Computed values

Task: estimate the HSE06 result for Sc3SnN2 in P63/mmc.
Answer: theoretical band gap 0.0 eV

Q: What does HSE06 give for CsNbSe3TeTl2 in Cm?
A: The theoretical band gap is 2.2 eV.

Task: estimate the r2SCAN with spin–orbit coupling result for negative charge carriers (e⁻) in brushite CaHPO4·2H2O.
Answer: maximum PF/τ at 300 K 3.0 ×10¹⁰ W/(m K² s), maximum PF/τ at 600 K 8.3 ×10¹⁰ W/(m K² s) and maximum PF/τ at 900 K 15 ×10¹⁰ W/(m K² s)

Q: What does r2SCAN give for an AsPd8Zn2(0 0 1) slab in Immm (19.7-Å-thick slab)?
A: The average distance from each atom to its closest neighbor is 2.541 Å, the film thickness measured between the outermost atomic centers is 17.98 Å and the smallest interatomic separation is 2.399 Å.